According to DFT (r2SCAN), Ru-99 Moessbauer spectrometry of trigonal CsRu(PO₄)₂ [No. 147] has a Ru isomer shift δ (vs. Ru metal) of -0.01 mm/s, a quadrupole coupling eQV_zz at the Ru site of -0.09 mm/s, a ruthenium electric field gradient (Vzz) of -1.21 ×10²¹ V/m² and a ηQ(Ru) of 0.56.
According to DFT (r2SCAN), Ru-99 Moessbauer spectrometry of cubic FeRuIrGa [No. 216] has a Ru isomer shift δ (vs. Ru metal) of -0.53 mm/s and a quadrupole coupling eQV_zz at the Ru site of 0.00 mm/s.
At the DFT (r2SCAN) level, Ru-99 Moessbauer spectrometry of cubic ScTiRu₂ [No. 225] shows a Ru isomer shift δ (vs. Ru metal) of -0.05 mm/s and a quadrupole coupling eQV_zz at the Ru site of 0.00 mm/s.
At the DFT (r2SCAN) level, Ru-99 Moessbauer spectrometry of tetragonal ordered Ba₀.₅Ca₀.₅RuSi [No. 99] shows a Ru isomer shift δ (vs. Ru metal) of -0.33 mm/s, a quadrupole coupling eQV_zz at the Ru site of 0.73 mm/s, a ruthenium electric field gradient (Vzz) of 9.45 ×10²¹ V/m² and a ηQ(Ru) of 0.11.
At the DFT (r2SCAN) level, the 99Ru Mössbauer spectrum of RuZnSn [I4/mmm] shows a Ru isomer shift δ (vs. Ru metal) of -0.59 mm/s, a quadrupole coupling eQV_zz at the Ru site of -0.42 mm/s, a ruthenium electric field gradient (Vzz) of -5.39 ×10²¹ V/m² and a ηQ(Ru) of 0.00.
At the DFT (r2SCAN) level, Ru-99 Moessbauer spectrometry of hexagonal Mg₄RuPtSi₂ [No. 187] shows a Ru isomer shift δ (vs. Ru metal) of -0.22 mm/s, a quadrupole coupling eQV_zz at the Ru site of -0.52 mm/s, a ruthenium electric field gradient (Vzz) of -6.70 ×10²¹ V/m² and a ηQ(Ru) of 0.00.
According to r2SCAN+rVV10, Ru-99 Moessbauer spectrometry of tetragonal LaYRu [No. 107] has a Ru isomer shift δ (vs. Ru metal) of 0.07 mm/s, a quadrupole coupling eQV_zz at the Ru site of 0.43 mm/s, a ruthenium electric field gradient (Vzz) of 5.56 ×10²¹ V/m² and a ηQ(Ru) of 0.00.
According to DFT (r2SCAN), Ru-99 Moessbauer spectrometry of tetragonal CrSnRuO₆ [No. 102] has a Ru isomer shift δ (vs. Ru metal) of -0.01 mm/s, a quadrupole coupling eQV_zz at the Ru site of 0.33 mm/s, a ruthenium electric field gradient (Vzz) of 4.29 ×10²¹ V/m² and a ηQ(Ru) of 0.35.
At the DFT (r2SCAN) level, Ru-99 Moessbauer spectrometry of monoclinic Sc₆RuIn₃ [No. 11] shows a Ru isomer shift δ (vs. Ru metal) of 0.01 mm/s, a quadrupole coupling eQV_zz at the Ru site of -0.60 mm/s, a ruthenium electric field gradient (Vzz) of -7.78 ×10²¹ V/m² and a ηQ(Ru) of 0.60.
According to DFT (r2SCAN), Ru-99 Moessbauer spectrometry of tetragonal Hf₃TaRu₂ [No. 123] has a Ru isomer shift δ (vs. Ru metal) of -0.08 mm/s, a quadrupole coupling eQV_zz at the Ru site of -0.05 mm/s, a ruthenium electric field gradient (Vzz) of -0.63 ×10²¹ V/m² and a ηQ(Ru) of 0.00.